Calculated properties

formula & space group & method & remark & net magnetic moment [μB/formula unit] \\
\hline
ReRh6Ir4 & C2/m & DFT-r2SCAN & - & 0.00 \\
Rb$_2$SrV$_2$O$_7$ & I4/mmm & PBE+U & - & 0.00 \\
Hf7Al3B20 & P6/mmm & DFT-PBEsol & - & 0.00 \\
CrB & Cmcm & DFT-PBE & - & 0.00 \\
Sr$_2$C$_6$(CO$_3$)Cl$_2$ & Amm2 & r2SCAN+rVV10 & - & 0.00 \\
B20 RhSi & P2$_1$3 & DFT-r2SCAN & - & 0.00 \\
VNbO$_4$ & P$\bar{4}$2$_1$m & DFT-PBE & other calculations of this phase find no net moment & 2.00 \\
Ca5Si2N6 & C2/c & DFT-r2SCAN & - & 0.00 \\
Ni$_3$PdSb$_3$ & P6$_3$mc & DFT-r2SCAN & - & 0.00 \\
Y$_4$RuZn & C2/c & DFT-r2SCAN & - & 0.2 \\
Zn$_3$In$_2$Te$_6$ & C2 & r2SCAN+U & - & 0.00 \\
GeSiS$_4$ & I$\bar{4}$ & DFT-r2SCAN & - & 0.00 \\
AgAsTeO$_6$ & Imma & DFT-r2SCAN & - & 0.00 \\
Cs$_2$ZrO$_3$ & Cmme & r2SCAN+rVV10 & - & 0.00 \\
WB & Cmcm & DFT-PBEsol & - & 0.00 \\
NaFeHf$_2$O$_6$ & I$\bar{4}$2m & DFT-PBEsol & not the ground state & 5.0 \\
MnCoRuSn & F-43m & DFT-r2SCAN & - & 0.00 \\
Sb$_2$SiO$_5$ & Cmc2$_1$ & HSEsol & - & 0.00 \\
TlYI$_4$ & P$\bar{1}$ & DFT-r2SCAN & - & 0.00 \\
FeCoNi6 & Fm-3m & rVV10 & - & 8.05 \\
TaMn$_4$Ni$_{15}$ & P4/mmm & DFT-r2SCAN & - & 21.91 \\
Ti$_4$GaC$_3$ MAX phase & - & DFT-r2SCAN & - & 0.00 \\
W6Fe7 & R-3m & DFT-r2SCAN & - & 0.00 \\
Ti$_4$CO & R$\bar{3}$m & DFT-r2SCAN & - & 0.00 \\